Computed values

SrAl12 (space group I4/mmm) by r2SCAN → bulk modulus 74 GPa
Pd6AuCu (space group P4/mmm) by HSE06 → bulk modulus 166 GPa
Mo2O2BrCl7 (space group P1) by HSE06+D3(BJ) → bulk modulus 11 GPa
La2CoZnTe (space group P4/mmm) by r2SCAN+rVV10 → bulk modulus 64 GPa
C6H18N4O4 (space group P21/c) by r2SCAN+rVV10 → bulk modulus 17 GPa
V3PdAg (space group I4mm) by r2SCAN → bulk modulus 138 GPa
hcp Os by rVV10 → bulk modulus 376 GPa [experimental value: bulk modulus 400 GPa (hcp, approximate value)]
TmPd2Si2 (space group I4/mmm) by r2SCAN → bulk modulus 146 GPa
In4GaP4Sb (space group Imm2) by PBEsol → bulk modulus 63 GPa
ScGa5N6 (space group P3m1) by PBEsol → bulk modulus 177 GPa
ZrCu2In (space group Fm-3m), at 8 GPa by PBEsol → bulk modulus 168 GPa
KMnO4 (space group Pnma) by r2SCAN → bulk modulus 21 GPa
Hg4STe3 (space group Cm) by PET-OMat-S (machine-learned potential) → bulk modulus 36 GPa
Ag2CuF6 (space group P21/c) by r2SCAN → bulk modulus 65 GPa
LiYbW2O8 (space group P2/c) by r2SCAN → bulk modulus 101 GPa
C26H24N2NiO2S4 (space group P-1) by r2SCAN+rVV10 → bulk modulus 12 GPa